rhombohedral ordered In0.5Al0.5As (R3m), Al_i diffusion, ion charge: 3, path: the easiest by r2SCAN+rVV10 on a learned potential's paths => migration energy barrier 1.28 eV
diamond-cubic Ge, N_i diffusion, q=+1 by CCSD(T) embedded in RPA+ (remark: The final single points moved r2SCAN's barrier by -0.13 eV, so it depends on the k-points, or on which electronic state a run finds; HSE06's gap at that k-point is only 0.40 eV in one structure, and the RPA is unsure at small gaps; The program warned of gap_may_close; The region's orbitals weren't clearly set apart from the rest in both structures, so the two regions may not be alike) => energy barrier for migration in three dimensions 0.72 eV